Computed values

r2SCAN predicts that KPbPO₄ [No. 62] has a phosphorus 3p occupation number per atom of 1.1, a mean energy of the filled phosphorus 3p states measured from the valence band edge of -4.70 eV, an oxygen 2p occupation number per atom of 5.0 and a mean energy of the filled oxygen 2p states measured from the valence band edge of -2.44 eV. r2SCAN+rVV10 gives C₁₁H₁₃NO₃ [No. 2] a nitrogen 2p occupation number per atom of 3.8 and a mean energy of the filled nitrogen 2p states measured from the valence band edge of -5.65 eV. r2SCAN+rVV10 predicts that K₃AsS₄ [No. 62] has a potassium 3p occupation number per atom of 6.0, a mean energy of the filled potassium 3p states measured from the valence band edge of -12.83 eV, an arsenic 4s occupation number per atom of 1.4, a mean energy of the filled arsenic 4s states measured from the valence band edge of -12.59 eV, an arsenic 4p occupation number per atom of 2.8 and a sulfur 3p occupation number per atom of 4.9. r2SCAN predicts that Mn₂Co₂NiPtAl₂ [No. 115] has a platinum 5d occupation number per atom of 9.0, a Pt 5d-band center vs. EF (occupied states) of -4.36 eV, an aluminum 3p occupation number per atom of 2.7 and an Al 3p-band center vs. EF (occupied states) of -3.84 eV.